The 193Ir Mössbauer spectrum of Y2FeIr4Ge3 (P-4m2) was studied in r2SCAN meta-GGA, where its mean IS (vs. metallic Ir) equals 0.29 mm/s. The 193Ir Mössbauer spectrum of Ir5 Nb2 Ti1 (No. 55) was studied in r2SCAN meta-GGA, where its mean IS (vs. metallic Ir) equals 0.78 mm/s. Within r2SCAN meta-GGA, the 193Ir Mössbauer spectrum of Al2 Ir3 Mg1 (No. 123) is found to have a mean IS (vs. metallic Ir) of -0.39 mm/s.